Within r²SCAN, LiCa4Ag3(001) (Pmm2, no. 25) is found to have a r2SCAN molecular adsorption energy of NH3 of -0.76 eV.